ordered In0.25Ga0.5Al0.25Sb (Ama2, No. 40)
functional: DFT-r2SCAN
unit-cell volume (32 atoms): 978.5 Å³

Cu3 Se4 Ta1 (P-43m, No. 215)
functional: DFT-PBE
cell volume (8 atoms): 189.3 Å³

GaBN2 (P3m1)
functional: PET-OMat-S (machine-learned potential)
unit-cell volume (4 atoms): 35.23 Å³
volume per atom: 8.806 Å³

Hf3TiN (C2/m)
functional: DFT-r2SCAN
conventional cell volume: 352.4 Å³
number of atoms in the cell: 20

C1 Mg1 Ni3 (Pm-3m, No. 221)
functional: optB86b-vdW
volume of the conventional unit cell: 54.80 Å³
number of formula units Z: 1

ordered In0.25Al0.75As (P-43m, No. 215)
functional: DFT (LDA)
unit cell volume (8 atoms): 188.9 Å³
volume per atom: 23.61 Å³

Cu1 Si2 Y1 (Cmcm, No. 63)
functional: DFT-r2SCAN
unit cell volume (16 atoms): 269.4 Å³

body-centered cubic Li
functional: DFT (LDA)
cell volume V: 38.00 Å³
number of atoms in the cell: 2
volume per atom: 19.00 Å³

FeN4 (P-1)
functional: DFT-r2SCAN
unit cell volume: 37.28 Å³
number of formula units Z: 1

Ca2 O6 Sb1 Ta1 (I4/m, No. 87)
functional: PET-OMat-S (machine-learned potential)
unit-cell volume (Z = 2): 279.0 Å³
volume per atom: 13.95 Å³

PbSnSTe (R3m)
functional: DFT (LDA)
unit-cell volume (hexagonal axes, 12 atoms): 327.3 Å³

Zn5SeTe4 (I-4)
functional: DFT-PBEsol
cell volume V: 535.0 Å³
number of formula units Z: 2